Computed values

| crystal | space group | functional | result |
|---|---|---|---|
| Ni6Al2B | Fm-3m | r²SCAN+rVV10 | unit cell volume 379.8 Å³; number of formula units Z 4 |
| cubic YbWF₆ | Fm3̄m | DFT (PBEsol) | unit cell volume 595.6 Å³; number of atoms in the cell 32 |
| tetragonal ScNb₄Fe₅ | P4/mmm | MS-B86bl | unit cell volume 144.5 Å³; number of formula units Z 1 |
| hexagonal MnTa₃S₆ | P6₃22 | DFT (r2SCAN) | unit cell volume 366.6 Å³; number of formula units Z 2 |
| monoclinic Ta₂Nb₂CN | Pm | DFT (r2SCAN) | unit cell volume (Z = 1) 82.39 Å³; volume per atom 13.73 Å³ |
| orthorhombic RbGd₂CuSe₄ | Cmcm | DFT (r2SCAN) | unit cell volume (Z = 4) 861.8 Å³ |
| InGa2BAs3P | Cm | GFN1-xTB (tight binding) | unit cell volume (Z = 2) 335.0 Å³ |
| Pd5Al | C2/m | HISS | unit cell volume (12 atoms) 175.2 Å³ |
| orthorhombic LaThCo₄B₄ | Cmmm | DFT (r2SCAN) | unit cell volume (20 atoms) 256.6 Å³ |
| tetragonal BaBiPo₂Te | P4/nmm | r²SCAN+rVV10 | unit cell volume (10 atoms) 375.9 Å³ |
| rhombohedral TlBiSe₂ | R3̄m | DFT (PBE) | unit cell volume (hexagonal axes, Z = 3) 367.7 Å³; volume per atom 30.64 Å³ |
| orthorhombic GaAl₃As₄ | Pmm2 | MN15 | unit cell volume 180.4 Å³; number of formula units Z 1 |